First-principles data

Formula & Symmetry & Case & Functional & Remark & Change in cell volume [%] \\
\hline
α-MgH$_{2}$ & - & P = 7.5 GPa & PBEsol & - & -11.37 \\
tetragonal Pt$_{2}$Si & I4/mmm & P = 4 GPa & PBEsol & - & -1.658 \\
α-LiAlO$_{2}$ & - & P = 4.5 GPa & PBEsol & - & -2.935 \\
hexagonal HfB$_{2}$ & - & P = 7.5 GPa & PBEsol & - & -2.692 \\
epsilon-TaN & P-62m & P = 6 GPa & PBEsol & - & -1.744 \\
β-cristobalite SiO$_{2}$ & I-42d & P = 2 GPa & r2SCAN & doubtful & -7.695 \\
hcp Mg & P63/mmc & at 4 GPa & PBEsol & - & -8.589 \\
w-BN & P6$_{3}$mc & P = 8 GPa & PBEsol & - & -1.974 \\
rhombohedral NaN$_{3}$ & R-3m & P = 2.5 GPa & r2SCAN & - & -7.584 \\
AlB2-type ScB$_{2}$ & P6/mmm & P = 1.5 GPa & PBEsol & - & -0.738 \\
β-PbO$_{2}$ & P4$_{2}$/mnm & P = 1.5 GPa & r2SCAN & - & -1.081 \\